formula, space group, theory, remark, unit cell volume (14 atoms) [Å³]
SnSi2N4, P21/m, GFN1-xTB (tight binding), doubtful: this method may have relaxed the cell to another structure than the given one, 171.1